- TaPd5 (space group Cmmm): r2SCAN meta-GGA reflectance (450 nm) 63 %, reflectance (550 nm) 59 %, reflectance (633 nm) 62 %, reflectance (650 nm) 62 %
- MgSi (space group Cmcm): r2SCAN meta-GGA reflectance (450 nm) 52 %, reflectance (550 nm) 39 %, reflectance (633 nm) 36 %, reflectance (650 nm) 35 %
- Hf5Al3N (space group P63/mcm): r2SCAN meta-GGA reflectance (450 nm) 45 %, reflectance (550 nm) 52 %, reflectance (633 nm) 57 %, reflectance (650 nm) 56 %
- ScAuAl2 (space group P4/mmm): r2SCAN meta-GGA reflectance (450 nm) 52 %, reflectance (550 nm) 52 %, reflectance (633 nm) 59 %, reflectance (650 nm) 59 %
- CaLaPt10 (space group Pmmm): r2SCAN meta-GGA reflectance (450 nm) 59 %, reflectance (550 nm) 64 %, reflectance (633 nm) 65 %, reflectance (650 nm) 65 %
- Pd3AgAu2 (space group Cmmm): r2SCAN meta-GGA reflectance (450 nm) 51 %, reflectance (550 nm) 56 %, reflectance (633 nm) 60 %, reflectance (650 nm) 61 %
- ScMg5Rh6 (space group Cmmm): r2SCAN meta-GGA reflectance (450 nm) 50 %, reflectance (550 nm) 55 %, reflectance (633 nm) 54 %, reflectance (650 nm) 54 %
- CrRh2Ir (space group P4/mmm): r2SCAN meta-GGA reflectance (450 nm) 69 %, reflectance (550 nm) 72 %, reflectance (633 nm) 73 %, reflectance (650 nm) 74 %
- Ba8IrPt2Au (space group Cmmm): r2SCAN meta-GGA reflectance (450 nm) 25 %, reflectance (550 nm) 43 %, reflectance (633 nm) 51 %, reflectance (650 nm) 53 %
- Ba3ZnGa2 (space group Cmmm): r2SCAN meta-GGA reflectance (450 nm) 65 %, reflectance (550 nm) 66 %, reflectance (633 nm) 67 %, reflectance (650 nm) 66 %
- Pt6Zn5Al (space group Immm): r2SCAN meta-GGA reflectance (450 nm) 49 %, reflectance (550 nm) 55 %, reflectance (633 nm) 58 %, reflectance (650 nm) 59 %
- CoRhTe6 (space group R-3): r2SCAN meta-GGA reflectance (450 nm) 62 %, reflectance (550 nm) 62 %, reflectance (633 nm) 61 %, reflectance (650 nm) 61 %